DFT results

Hg2Ge2P3As in C2, no. 5
functional: PET-MAD-S 1.6 (machine-learned potential)
lowest zone-centre optic mode frequency (negative when imaginary): 42.08 1/cm

CsKPuF6 in P-31c
functional: r2SCAN+U
total magnetic moment per atom: 0.4 μB/atom

CoNiCd2 in P4/mmm
functional: optB88-vdW
lowest zone-centre optic mode frequency (negative when imaginary): 47.62 1/cm

Li2BaSiSe4 in I-42m, at 300 K
functional: r2SCAN+rVV10
frequency ω at which the normalized cumulative κL reaches 50%: 45 1/cm
frequency ω at which the normalized cumulative κL reaches 90%: 94 1/cm

In2SrAs2O7 in R32, no. 155
functional: r²SCAN
isotropic average of the electronic dielectric tensor: 3.12

Bi2Y2Sr2P in I4/mmm, no. 139
functional: r2SCAN+rVV10
avg. Im ε_inter for λ from 800 to 2500 nm: 6.1

CaMgP2Se6 in R3, holes
functional: HSE06+SOC
thermopower at 300 K for a doping level of 1e+18 cm⁻³: 660 μV/K
thermopower at 300 K for a doping level of 1e+19 cm⁻³: 462 μV/K
thermopower at 300 K for a doping level of 1e+20 cm⁻³: 266 μV/K
thermopower at 300 K for a doping level of 1e+21 cm⁻³: 85 μV/K

CdAsP in I212121, O on P's site
functional: r2SCAN with HSE06 band edges
remark: further charges may be stable
transition level (+/−) above Ev: 1.07 eV
transition level (+/−) below Ec: 0.08 eV